## CaLaPdCu (F-43m)
DFT-PBEsol results
theoretical bandgap: 0.00 eV

## Cs2RbNpO5 (Immm)
hybrid DFT (HSE06) results
theoretical bandgap: 3.03 eV